Simulation summary

| compound | symmetry | method | result |
|---|---|---|---|
| intermetallic TaWMo3 | Cm | DFT-PBEsol | cell volume 158.2 Å³; number of atoms in the cell 10 |
| intermetallic NiPt3 | C2/m | DFT-PBEsol | cell volume 224.2 Å³; number of formula units Z 4 |